Simulation summary

1. Sr2Zn3In4Al [P-4m2]: r2SCAN meta-GGA E_hull 35 meV per atom, atomization energy per atom 2.49 eV atom⁻¹, total DOS at the Fermi energy 0.33 per eV per atom, band-structure Sommerfeld coefficient γ_band 7.9 mJ/(mol K²), crystal density 5.94 g/cm³
2. NbFePt14 [P4/mmm]: r2SCAN meta-GGA E_hull 40 meV per atom, atomization energy per atom 5.95 eV atom⁻¹, total DOS at the Fermi energy 0.93 per eV per atom, band-structure Sommerfeld coefficient γ_band 35.2 mJ/(mol K²), crystal density 19.62 g/cm³, formation energy with SOC -0.266 eV atom⁻¹